Computed values

We ran r2SCAN meta-GGA on orthorhombic YSc2Cu4Ge2Si2 (space group Immm) and found that its density of states at the Fermi energy is 0.19 per eV per atom.
We ran r2SCAN shifted to the HSE06 gap on monoclinic CuPtF6 (space group Cc) and found that its direct optical absorption onset E_onset at 1 μm⁻¹ is 3.63 eV, its theoretical onset–gap separation (E_onset − E_gap) is 0.01 eV, its direct optical absorption onset E_onset at 10 μm⁻¹ is 3.67 eV, its linear absorption coefficient (direct transitions, 589 nm) is 0.00 per μm and its ideal solar cell efficiency for a 0.5 μm thick absorber with direct absorption only is 0.7 %.
When the (N(O)–N(O)) defect complex in monoclinic zirconium dioxide is calculated with HSE06 hybrid DFT (remark: N_O–N_O(+6) may not be converged), the transition level (4+/6+) above E_v is 0.65 eV and the transition level (4+/6+) below E_c is 4.56 eV.
We ran r2SCAN meta-GGA on rhombohedral Cr2RhN (space group R3m) and found that its Cr 3d PDOS per atom integrated over occupied states is 4.7, its band center ε_3d − E_F of occupied Cr states is -2.60 eV, its Rh 4d PDOS per atom integrated over occupied states is 8.2, its band center ε_4d − E_F of occupied Rh states is -2.94 eV, its N 2p PDOS per atom integrated over occupied states is 4.2 and its band center ε_2p − E_F of occupied N states is -5.71 eV.
When monoclinic KCa2MnCl8 (space group P2/m) is calculated with r2SCAN+U+rVV10 shifted to the HSE06 gap, the RI (long-wavelength limit) is 1.76, the ε_∞ is 3.11, the refractive index at a wavelength of 589 nm is 1.89, the long-wavelength Δn is 0.149, the birefringence value (Δn) at λ = 589 nm is 0.306 and the direct optical absorption onset E_onset at 1 μm⁻¹ is 2.19 eV.
When hexagonal Ag6AuBi (space group P-6m2) is calculated with r2SCAN meta-GGA, the ε″ (interband, 0.5 eV) is 98, the ε″ (interband, 0.75 eV) is 95, the ε″ (interband, 1 eV) is 40, the ε″ (interband, 1.25 eV) is 37, the ε″ (interband, 1.5 eV) is 31 and the ε″ (interband, 2 eV) is 13.
We ran HSE06+SOC on monoclinic Au2HfTe3 (space group C2/m) and found that its intrinsic σ/τ along the most conductive axis at 600 K is 0.013 ×10¹⁸ per Ω m s, its intrinsic σ/τ along the most conductive axis at 900 K is 0.26 ×10¹⁸ per Ω m s, its second-largest eigenvalue of the σ/τ tensor at zero doping and 600 K is 0.011 ×10¹⁸ per Ω m s, its second-largest eigenvalue of the σ/τ tensor at zero doping and 900 K is 0.19 ×10¹⁸ per Ω m s, its σ_3/τ (undoped, 600 K) is 0.0058 ×10¹⁸ per Ω m s and its σ_3/τ (undoped, 900 K) is 0.11 ×10¹⁸ per Ω m s.
When LaRuIn5 (space group P4/mmm) is calculated with HSE06 hybrid DFT, the near-Fermi-level density of states (DOS, window half-width ≈ 0.4 eV) is 0.343 states/eV per atom.